Ba3Mg2Cu2Sb4 in P-3m1 was studied in HSE06 + SOC, where its undoped carriers of each sign (300 K) equals 2.5e+14 per cm³, its undoped carriers of each sign (600 K) equals 1.9e+17 per cm³ and its undoped carriers of each sign (900 K) equals 2.3e+18 per cm³.
Within r2SCAN + SOC, ordered InAs0.25P0.75 in P-43m, No. 215 (remark: The undoped crystal's own electrons and holes change the coefficient by 10 μV/K or more up to 10¹⁸ per cm³ at 900 K, and the second set's often at heavier doping and lower temperature too. Those values hang on the gap, and on giving electrons and holes the same relaxation time. r2SCAN usually makes a gap too narrow. HSE06 gives these bands a gap of 1.10 eV) is found to have a undoped carriers of each sign (600 K) of 4.6e+15 per cm³ and a undoped carriers of each sign (900 K) of 1.2e+17 per cm³.
Ga2Se5 in I4/m, No. 87 was studied in r2SCAN + SOC, where its undoped carriers of each sign (900 K) equals 3.3e+15 per cm³.
Within HSE06 + SOC, orthorhombic ruthenium diboride is found to have a undoped carriers of each sign (300 K) of 2.7e+21 per cm³, a undoped carriers of each sign (600 K) of 2.8e+21 per cm³ and a undoped carriers of each sign (900 K) of 2.8e+21 per cm³.
Within HSE06 + SOC, CaMoN3 in C2/m, No. 12 is found to have a undoped carriers of each sign (900 K) of 3.5e+16 per cm³.
IrSbSe in Pca2_1, No. 29 was studied in r2SCAN + SOC (remark: The undoped crystal's own electrons and holes change the coefficient by 10 μV/K or more up to 10¹⁸ per cm³ at 900 K, and the second set's often at heavier doping and lower temperature too. Those values hang on the gap, and on giving electrons and holes the same relaxation time. r2SCAN usually makes a gap too narrow. HSE06 gives these bands a gap of 1.55 eV), where its undoped carriers of each sign (600 K) equals 2.7e+15 per cm³ and its undoped carriers of each sign (900 K) equals 2.2e+17 per cm³.
BaSb in P-62m was studied in r2SCAN + SOC (remark: The undoped crystal's own electrons and holes change the coefficient by 10 μV/K or more up to 10¹⁹ per cm³ at 600 K and up to 10²⁰ at 900 K, and the second set's often at heavier doping and lower temperature too. Those values, of which some even have their sign reversed, hang on the gap, and on giving electrons and holes the same relaxation time. r2SCAN usually makes a gap too narrow. HSE06 gives these bands a gap of 0.50 eV), where its undoped carriers of each sign (300 K) equals 4.5e+16 per cm³, its undoped carriers of each sign (600 K) equals 2.5e+18 per cm³ and its undoped carriers of each sign (900 K) equals 1.4e+19 per cm³.
ordered GeSe0.75S0.25 in P-1, No. 2 was studied in HSE06 + SOC, where its undoped carriers of each sign (900 K) equals 2.2e+16 per cm³.
SmN in Fm-3m was studied in HSE06 hybrid DFT, where its undoped carriers of each sign (600 K) equals 9.7e+16 per cm³ and its undoped carriers of each sign (900 K) equals 1.6e+18 per cm³.
Ca2As in I4/mmm, No. 139 was studied in r2SCAN + SOC (remark: The undoped crystal's own electrons and holes change the coefficient by 10 μV/K or more up to 10²¹ per cm³ at 300 K, up to 10²¹ at 600 K and up to 10²¹ at 900 K, and the second set's often at heavier doping and lower temperature too. Those values, of which some even have their sign reversed, hang on the overlap, and on giving electrons and holes the same relaxation time. r2SCAN can close a real gap. HSE06 gives these bands a gap of 0.39 eV), where its undoped carriers of each sign (300 K) equals 1.6e+20 per cm³, its undoped carriers of each sign (600 K) equals 2.7e+20 per cm³ and its undoped carriers of each sign (900 K) equals 3.8e+20 per cm³.
Rb2Pd3S4 in Fmmm, No. 69 was studied in r2SCAN + SOC (remark: The undoped crystal's own electrons and holes change the coefficient by 10 μV/K or more up to 10¹⁸ per cm³ at 900 K, and the second set's often at heavier doping and lower temperature too. Those values hang on the gap, and on giving electrons and holes the same relaxation time. r2SCAN usually makes a gap too narrow. HSE06 gives these bands a gap of 2.20 eV), where its undoped carriers of each sign (900 K) equals 1.8e+17 per cm³.
Ag3SbS4 in Pmn2_1, No. 31 was studied in HSE06 + SOC, where its undoped carriers of each sign (900 K) equals 2.6e+16 per cm³.
Within HSE06 + SOC, SrCa2BN3 in P4/mmm, No. 123 is found to have a undoped carriers of each sign (600 K) of 1.1e+16 per cm³ and a undoped carriers of each sign (900 K) of 3.5e+17 per cm³.
AgAuP3 in C2/m, No. 12 was studied in r2SCAN + SOC (remark: The undoped crystal's own electrons and holes change the coefficient by 10 μV/K or more up to 10¹⁸ per cm³ at 300 K, up to 10¹⁹ at 600 K and up to 10²⁰ at 900 K, and the second set's often at heavier doping and lower temperature too. Those values, of which some even have their sign reversed, hang on the gap, and on giving electrons and holes the same relaxation time. r2SCAN usually makes a gap too narrow. HSE06 gives these bands a gap of 0.56 eV), where its undoped carriers of each sign (300 K) equals 1.9e+17 per cm³, its undoped carriers of each sign (600 K) equals 3.2e+18 per cm³ and its undoped carriers of each sign (900 K) equals 1.1e+19 per cm³.
Within HSE06 + SOC, Mo3Te2Se2S2 in P3m1 is found to have a undoped carriers of each sign (300 K) of 2.1e+20 per cm³, a undoped carriers of each sign (600 K) of 2.5e+20 per cm³ and a undoped carriers of each sign (900 K) of 3e+20 per cm³.
Cs2PdC2 in P-3m1, No. 164 was studied in r2SCAN + SOC, where its undoped carriers of each sign (900 K) equals 5.2e+15 per cm³.
wurtzite InAs in P63mc was studied in r2SCAN + SOC (remark: The undoped crystal's own electrons and holes change the coefficient by 10 μV/K or more up to 10¹⁸ per cm³ at 300 K, up to 10¹⁹ at 600 K and up to 10¹⁹ at 900 K, and the second set's often at heavier doping and lower temperature too. Those values, of which some even have their sign reversed, hang on the gap, and on giving electrons and holes the same relaxation time. r2SCAN usually makes a gap too narrow. HSE06 gives these bands a gap of 0.36 eV), where its undoped carriers of each sign (300 K) equals 7.4e+16 per cm³, its undoped carriers of each sign (600 K) equals 7.5e+17 per cm³ and its undoped carriers of each sign (900 K) equals 2.4e+18 per cm³.
Within HSE06 + SOC, YAgSn in P6_3mc, No. 186 is found to have a undoped carriers of each sign (300 K) of 3.5e+20 per cm³, a undoped carriers of each sign (600 K) of 3.7e+20 per cm³ and a undoped carriers of each sign (900 K) of 4.1e+20 per cm³.
Within HSE06 + SOC, SrCuInS3 in P21/m is found to have a undoped carriers of each sign (900 K) of 3e+15 per cm³.
Within r2SCAN + SOC, half-Heusler MgCuBi (remark: The undoped crystal's own electrons and holes change the coefficient by 10 μV/K or more up to 10²¹ per cm³ at 300 K, up to 10²¹ at 600 K and up to 10²¹ at 900 K, and the second set's often at heavier doping and lower temperature too. Those values, of which some even have their sign reversed, hang on the overlap, and on giving electrons and holes the same relaxation time. r2SCAN can close a real gap. HSE06 gives these bands no gap) is found to have a undoped carriers of each sign (300 K) of 1.1e+21 per cm³, a undoped carriers of each sign (600 K) of 1.2e+21 per cm³ and a undoped carriers of each sign (900 K) of 1.2e+21 per cm³.
Within HSE06 + SOC, ordered Mg0.5Hg0.5Se in Pmn2_1, No. 31 is found to have a undoped carriers of each sign (900 K) of 8.4e+15 per cm³.
Y2Ru3Ge5 in Ibam, No. 72 was studied in HSE06 + SOC, where its undoped carriers of each sign (300 K) equals 1.4e+20 per cm³, its undoped carriers of each sign (600 K) equals 2.6e+20 per cm³ and its undoped carriers of each sign (900 K) equals 4.1e+20 per cm³.
Li2Pd in P6/mmm was studied in HSE06 + SOC, where its undoped carriers of each sign (300 K) equals 9.4e+21 per cm³, its undoped carriers of each sign (600 K) equals 9.4e+21 per cm³ and its undoped carriers of each sign (900 K) equals 9.4e+21 per cm³.
Within HSE06 + SOC, In2GeS in I-42d, No. 122 is found to have a undoped carriers of each sign (600 K) of 2.2e+16 per cm³ and a undoped carriers of each sign (900 K) of 4.4e+17 per cm³.
Within r2SCAN + SOC, BaSrMgBi2 in Cmc2_1, No. 36 (remark: The undoped crystal's own electrons and holes change the coefficient by 10 μV/K or more up to 10¹⁹ per cm³ at 600 K and up to 10¹⁹ at 900 K, and the second set's often at heavier doping and lower temperature too. Those values, of which some even have their sign reversed, hang on the gap, and on giving electrons and holes the same relaxation time. r2SCAN usually makes a gap too narrow. HSE06 gives these bands a gap of 0.32 eV) is found to have a undoped carriers of each sign (300 K) of 2.5e+16 per cm³, a undoped carriers of each sign (600 K) of 1.1e+18 per cm³ and a undoped carriers of each sign (900 K) of 5.9e+18 per cm³.
AgAsS in Pnma, No. 62 was studied in HSE06 + SOC, where its undoped carriers of each sign (300 K) equals 1.1e+14 per cm³, its undoped carriers of each sign (600 K) equals 1.2e+17 per cm³ and its undoped carriers of each sign (900 K) equals 1.7e+18 per cm³.
Within HSE06 + SOC, SrAs in P-62m, No. 189 is found to have a undoped carriers of each sign (300 K) of 2e+14 per cm³, a undoped carriers of each sign (600 K) of 1.3e+17 per cm³ and a undoped carriers of each sign (900 K) of 1.6e+18 per cm³.
Within HSE06 + SOC, Cu4HfTe4 in I-42m, No. 121 is found to have a undoped carriers of each sign (900 K) of 1.6e+15 per cm³.
Within r2SCAN + SOC, BaZnPF in P4/nmm, No. 129 (remark: The undoped crystal's own electrons and holes change the coefficient by 10 μV/K or more up to 10¹⁸ per cm³ at 600 K and up to 10¹⁹ at 900 K, and the second set's often at heavier doping and lower temperature too. Those values hang on the gap, and on giving electrons and holes the same relaxation time. r2SCAN usually makes a gap too narrow. HSE06 gives these bands a gap of 1.19 eV) is found to have a undoped carriers of each sign (600 K) of 7.3e+16 per cm³ and a undoped carriers of each sign (900 K) of 1.3e+18 per cm³.
Ta2Rh2InSb in I-42d, No. 122 was studied in r2SCAN + SOC (remark: The undoped crystal's own electrons and holes change the coefficient by 10 μV/K or more up to 10¹⁹ per cm³ at 900 K, and the second set's often at heavier doping and lower temperature too. Those values hang on the gap, and on giving electrons and holes the same relaxation time. HSE06 gives these bands a gap of 1.21 eV), where its undoped carriers of each sign (600 K) equals 1.6e+16 per cm³ and its undoped carriers of each sign (900 K) equals 7.2e+17 per cm³.
Within r2SCAN + SOC, LuCuSn in P6_3mc, No. 186 (remark: The undoped crystal's own electrons and holes change the coefficient by 10 μV/K or more up to 10²¹ per cm³ at 300 K, up to 10²¹ at 600 K and up to 10²¹ at 900 K, and the second set's often at heavier doping and lower temperature too. Those values, of which some even have their sign reversed, hang on the overlap, and on giving electrons and holes the same relaxation time. r2SCAN can close a real gap. HSE06 gives these bands no gap) is found to have a undoped carriers of each sign (300 K) of 6.2e+20 per cm³, a undoped carriers of each sign (600 K) of 6.4e+20 per cm³ and a undoped carriers of each sign (900 K) of 6.9e+20 per cm³.
Within r2SCAN + SOC, CsCl-type TlI in Pm-3m (remark: The undoped crystal's own electrons and holes change the coefficient by 10 μV/K or more up to 10¹⁸ per cm³ at 900 K, and the second set's often at heavier doping and lower temperature too. Those values hang on the gap, and on giving electrons and holes the same relaxation time. r2SCAN usually makes a gap too narrow. HSE06 gives these bands a gap of 1.26 eV) is found to have a undoped carriers of each sign (600 K) of 3.1e+15 per cm³ and a undoped carriers of each sign (900 K) of 1.8e+17 per cm³.